Calculated properties

Crystal, Symmetry, System, Method, Remark, Result
NaAgZnF₄, Imma, Fᵢ defect, HSE06, -, (0/−1) thermodynamic transition level above the valence band edge 1.66 eV; (0/−1) thermodynamic transition level below the conduction band edge 2.11 eV
TiPd₁₄Ag, P4/mmm, -, r2SCAN, -, ε_1 at 633 nm -15; imaginary part of the dielectric constant at a wavelength of 633 nm 24
In3AlAs2Sb2, Pmm2, +1% uniaxial strain along [010], GAM, -, lowest q = 0 optical phonon frequency ν_opt (minus sign if imaginary) 41.65 1/cm
CaZn3O4, Cm, "La on Ca's site, in the growth that favours it most", r2SCAN with HSE06 band edges, further charges may be stable, defect formation energy at the valence band maximum (q = +1) -2.23 eV